Calculated properties

| Compound | Symmetry | Case | Functional | Remark | Result |
|---|---|---|---|---|---|
| amorphous Fe58B21Co16Zr5 | - | - | r2SCAN meta-GGA | a learned potential made the glass | S_vib at T = 300 K 3.02 k_B per atom; zero point energy E_ZP 48.5 meV/atom |
| trigonal calcium lanthanum palladium fluoride (Ca10LaPd10F63) | P3 | - | a learned potential, harmonic, on a structure that the potential relaxed and DFT didn't | - | ZPE (MLIP) 56.4 meV/atom; S_vib (298 K, MLIP) 2092 J/(mol K) |
| SrMgAu2Ge | Imm2 | - | r2SCAN meta-GGA | - | E_above_hull 87 meV/atom; E_coh 3.45 eV atom⁻¹; Fermi-level density of states 0.45 per eV per atom; band-structure Sommerfeld coefficient γ_band 5.25 mJ/(mol K²); density 8.66 g/cm³; formation energy per atom including spin-orbit coupling -0.619 eV atom⁻¹ |
| trigonal nickel copper antimonide (NiCuSb2) | P-3m1 | under biaxial strain of +2% in the (11-20) plane | PBEsol+DMFT | - | electronic heat capacity coefficient 3.880 mJ/(mol K²) |
| La4Mn3Sb8 | I-42m | - | r2SCAN+rVV10 | - | E_above_hull 0.0 meV/atom; E_coh 4.23 eV atom⁻¹; Fermi-level density of states 0.29 per eV per atom; band-structure Sommerfeld coefficient γ_band 10.3 mJ/(mol K²); density 6.74 g/cm³; formation energy per atom including spin-orbit coupling -0.920 eV atom⁻¹ |
| trigonal silver zirconium titanium sulfide (Ag2ZrTi2S6) | P-31m | - | r2SCAN meta-GGA | - | E_above_hull 62 meV/atom; E_coh 4.75 eV atom⁻¹; Fermi-level density of states 0.45 per eV per atom; band-structure Sommerfeld coefficient γ_band 11.6 mJ/(mol K²); density 4.59 g/cm³ |
| SnTiSSe3 | Pm | - | PBEsol+DMFT | - | electronic heat capacity coefficient 3.174 mJ/(mol K²) |
| tetragonal copper thallium indium selenide (Cu2TlInSe4) | I-4 | - | PET-OMAD-S (machine-learned potential) | - | mean linear thermal expansivity at 300 K 7.527 ppm/K; Grüneisen constant γ at 300 K 0.798; C_p(300 K) 193.12 J/(mol K); entropy (298.15 K) 334.72 J/(mol K) |
| tetragonal titanium copper silicide (TiCu2Si2) | I4/mmm | - | r2SCAN meta-GGA | - | E_above_hull 67 meV/atom; E_coh 4.66 eV atom⁻¹; Fermi-level density of states 0.22 per eV per atom; band-structure Sommerfeld coefficient γ_band 2.60 mJ/(mol K²); density 5.71 g/cm³ |
| orthorhombic CrOs3Al2 intermetallic | Cmmm | - | PBEsol+DMFT | - | electronic heat capacity coefficient 16.266 mJ/(mol K²) |
| orthorhombic Sr2Cu3Ga5 intermetallic | Ibam | - | r2SCAN meta-GGA | - | E_above_hull 37 meV/atom; E_coh 3.32 eV atom⁻¹; Fermi-level density of states 0.37 per eV per atom; band-structure Sommerfeld coefficient γ_band 8.7 mJ/(mol K²); density 6.21 g/cm³ |
| orthorhombic scandium hafnium silicide (ScHfSi2) | Amm2 | - | r2SCAN meta-GGA | - | E_above_hull 16 meV/atom; E_coh 5.78 eV atom⁻¹; Fermi-level density of states 0.37 per eV per atom; band-structure Sommerfeld coefficient γ_band 3.48 mJ/(mol K²); density 6.68 g/cm³; formation energy per atom including spin-orbit coupling -0.846 eV atom⁻¹ |